Task: estimate the DFT-PBEsol result for ordered ZnSe0.125Te0.875 (P3m1, trigonal).
Answer: lowest zone-centre optic mode frequency (negative when imaginary) 20.61 cm-1

Q: What does BEEF-vdW give for MnAlPb (I4mm, tetragonal) (remark: doubtful: it relaxed to a cell whose proportions differ from the given one's by over 8%)?
A: The lowest zone-centre optic mode frequency (negative when imaginary) is 56.82 cm-1.

Q: What does DFT-PBEsol give for Nb3Rh (Pm-3n) (+0.75% biaxial strain in the (001) plane)?
A: The lowest zone-centre optic mode frequency (negative when imaginary) is 104.2 cm-1.

Q: What does DFT (r2SCAN) give for LaCu2InO4 (P-3m1) (-1.5% biaxial strain in the (0001) plane)?
A: The lowest zone-centre optic mode frequency (negative when imaginary) is 30.85 cm-1.

Task: estimate the PET-MAD-S 1.6 (machine-learned potential) result for KMg4Bi3 (R-3m, rhombohedral).
Answer: lowest zone-centre optic mode frequency (negative when imaginary) 40.48 cm-1

Q: What does DFT (r2SCAN) give for Cs2Li4Br5Cl (I-42m, tetragonal) (at 1.5 GPa)?
A: The lowest zone-centre optic mode frequency (negative when imaginary) is 55.66 cm-1.

Q: What does hybrid DFT (HSE06) give for MnAl2S2Se2 (P1)?
A: The lowest zone-centre optic mode frequency (negative when imaginary) is 89.30 cm-1.

Task: estimate the DFT (r2SCAN) result for ordered ZnS0.125Se0.875 (P3m1, trigonal).
Answer: lowest zone-centre optic mode frequency (negative when imaginary) 26.37 cm-1, isotropic average of the lattice thermal conductivity tensor at 300 K 13.51 W/mK, phonon thermal conductivity perpendicular to the c-axis at 300 K 14.21 W/mK, lattice contribution to the c-axis thermal conductivity at 300 K 12.12 W/mK and direction-averaged lattice contribution to the thermal conductivity at 300 K with every element isotopically pure 14.13 W/mK